1. ordered CdTe$_{0.5}$Se$_{0.5}$ (space group P$\bar{4}$m2): RPBE (remark: doubtful: it includes the strain energy of another functional's geometry) energy of mixing from CdTe and CdSe in the F-43m structure 12.88 meV/atom